Simulation summary

compound  symmetry  method  mean phonon frequency (In) [cm-1]  mean phonon frequency (Al) [cm-1]  mean phonon frequency (P) [cm-1]
In2AlP3 (indium aluminum phosphide)  No. 119  r²SCAN  124  294  295